DFT results

tetragonal Rb2KZnF6 (I4/m, no. 87) | DFT-r2SCAN | closest Zn–F contact distance 1.92 Å | closest K–F contact distance 2.49 Å | closest Rb–F contact distance 2.95 Å
trigonal KNaSO4 (P3m1, no. 156) | DFT-r2SCAN | closest S–O contact distance 1.46 Å | closest Na–O contact distance 2.29 Å | closest K–O contact distance 2.56 Å
HfPdCuZn (F-43m) | DFT-r2SCAN | closest Hf–Cu contact distance 2.71 Å | closest Hf–Pd contact distance 2.71 Å | closest Pd–Zn contact distance 2.71 Å
orthorhombic CsGdBeTe3 (Cmcm, no. 63) | r²SCAN+rVV10 | closest Be–Te contact distance 2.47 Å | closest Gd–Te contact distance 3.04 Å | closest Cs–Te contact distance 3.80 Å
Ba5(BO3)3Br (C2221) | DFT-r2SCAN | closest B–O contact distance 1.38 Å | closest Ba–O contact distance 2.55 Å | closest Ba–Br contact distance 3.15 Å
triclinic CaNpO2(SeO3)2 (P-1, no. 2) | r²SCAN+U | closest Se–O contact distance 1.67 Å | closest Np–O contact distance 1.76 Å | closest Ca–O contact distance 2.32 Å
monoclinic NiH2P2O6·6H2O (P2_1/c, no. 14) | r²SCAN+U+rVV10 | closest H–O contact distance 0.97 Å | closest P–O contact distance 1.51 Å | closest Ni–O contact distance 2.03 Å
orthorhombic Sc5Ru6Sn (Cmmm, no. 65) | DFT-r2SCAN | closest Sc–Ru contact distance 2.75 Å | closest Ru–Sn contact distance 2.76 Å
Li2ZnGeSe4 (Pc) | DFT-r2SCAN | closest Ge–Se contact distance 2.36 Å | closest Zn–Se contact distance 2.44 Å | closest Li–Se contact distance 2.51 Å
Y8AuTe4Se3 (R-3m) | r²SCAN+rVV10 | closest Y–Au contact distance 2.82 Å | closest Y–Se contact distance 2.89 Å | closest Y–Te contact distance 3.08 Å
rhombohedral GdAt3 (R-3, no. 148) | r²SCAN+rVV10 | closest Gd–At contact distance 3.14 Å
triclinic V25O32 (P1, no. 1) | r²SCAN+U | closest V–O contact distance 1.89 Å
Ba2MnB6O12 (R-3) | r²SCAN+U | closest B–O contact distance 1.32 Å | closest Mn–O contact distance 2.22 Å | closest Ba–O contact distance 2.76 Å
orthorhombic Pd3PtSn (Pnma, no. 62) | DFT-r2SCAN | closest Pd–Pd contact distance 2.78 Å | closest Pd–Sn contact distance 2.78 Å | closest Pd–Pt contact distance 2.79 Å
manganese cordierite Mn2Al4Si5O18 | r²SCAN+U | closest Si–O contact distance 1.58 Å | closest Al–O contact distance 1.71 Å | closest Mn–O contact distance 2.20 Å
monoclinic CaNiRhO4 (C2/c, no. 15) | r²SCAN+U | closest Rh–O contact distance 1.98 Å | closest Ni–O contact distance 2.03 Å | closest Ca–O contact distance 2.23 Å
monoclinic CsMn(SeO4)2 (C2/m, no. 12) | DFT-r2SCAN | closest Se–O contact distance 1.62 Å | closest Mn–O contact distance 1.94 Å | closest Cs–O contact distance 3.17 Å
trigonal YAgAu2Zn2 (P-3m1, no. 164) | DFT-r2SCAN | closest Au–Zn contact distance 2.60 Å | closest Ag–Zn contact distance 2.85 Å | closest Y–Au contact distance 3.08 Å
cubic La6Si2ON (Fm-3m, no. 225) | DFT-r2SCAN | closest La–N contact distance 2.48 Å | closest La–O contact distance 2.51 Å | closest La–Si contact distance 3.52 Å
orthorhombic SrCa2Au6 (Immm, no. 71) | DFT-r2SCAN | closest Au–Au contact distance 2.77 Å | closest Ca–Au contact distance 3.00 Å | closest Sr–Au contact distance 3.14 Å
tetragonal Ce2CrRhP2O2 (P-4m2, no. 115) | DFT-r2SCAN | closest Ce–O contact distance 2.33 Å | closest Cr–P contact distance 2.36 Å | closest Rh–P contact distance 2.36 Å
CmBr2F (R3m) | r²SCAN+rVV10 | Cm–F nearest-neighbor distance 2.36 Å | Cm–Br nearest-neighbor distance 3.05 Å
Ca2Pd7In12 (P-6) | DFT-r2SCAN | closest Pd–In contact distance 2.66 Å | closest Ca–In contact distance 3.37 Å | closest Ca–Pd contact distance 3.38 Å
rhombohedral BaSrRu2O8 (R-3, no. 148) | DFT-r2SCAN | closest Ru–O contact distance 1.77 Å | closest Sr–O contact distance 2.53 Å | closest Ba–O contact distance 2.87 Å
SrPd2Sn3 (C2/m) | DFT-r2SCAN | closest Pd–Sn contact distance 2.68 Å | closest Sr–Pd contact distance 3.30 Å | closest Sr–Sn contact distance 3.37 Å
triclinic Ho2Cu(SO4)2(TeO3)2 (P-1, no. 2) | r²SCAN+U | closest S–O contact distance 1.46 Å | closest Te–O contact distance 1.88 Å | closest Cu–O contact distance 1.94 Å | closest Ho–O contact distance 2.25 Å
monoclinic Rb3AmP2S8 (P2_1, no. 4) | r²SCAN+rVV10 | closest P–S contact distance 2.01 Å | closest Am–S contact distance 2.87 Å | closest Rb–S contact distance 3.29 Å
hexagonal Ce3CuSiS7 (P6_3, no. 173) | DFT-r2SCAN | closest Si–S contact distance 2.11 Å | closest Cu–S contact distance 2.24 Å | closest Ce–S contact distance 2.85 Å
TiF4 (C2/c) | r²SCAN+rVV10 | closest Ti–F contact distance 1.74 Å
orthorhombic Y4InTe3 (Cmmm, no. 65) | r²SCAN+rVV10 | closest Y–In contact distance 2.99 Å | closest Y–Te contact distance 3.09 Å
NaNd(SeO4)2 (I-4m2) | DFT-r2SCAN | closest Se–O contact distance 1.64 Å | closest Nd–O contact distance 2.41 Å | closest Na–O contact distance 2.42 Å
tetragonal LaMn2Si2B (P4/mmm, no. 123) | DFT-r2SCAN | closest Mn–B contact distance 2.06 Å | closest Si–Si contact distance 2.52 Å | closest La–B contact distance 2.76 Å